Simulation summary

Within PBE, Gd3CHSe2 (P63/mmc) is found to have a net spin moment of 1.0 μ_B/atom. La1 O2 Pb1 Y1 (C2/m) was studied in r²SCAN+rVV10, from the Fermi surface, where its mean plasma energy ħω_p equals 3.50 eV. Within r²SCAN+rVV10, Br8 Ge1 Li6 (Fm-3m) is found to have a cell volume per atom of 22 Å3/atom. H1 K2 Nb1 O4 (Cm) was studied in at 0 K, PBEsol, where its largest clamped electro-optic coefficient equals 110.25 pm/V, its maximum clamped electro-optic figure of merit n³r equals 969.8 pm/V and its max. n³r^S/ε (ε parallel to the field) equals 18.58 pm/V.